PBEsol run on MAX-phase niobium gallium carbide finished: unit cell volume = 113.4 Å³, number of atoms in the cell = 8, volume per atom = 14.17 Å³
HSE06 run on hexagonal Mn3N (space group No. 182) (remark: not the ground state; doubtful) finished: volume of the conventional unit cell = 113.0 Å³, number of formula units Z = 2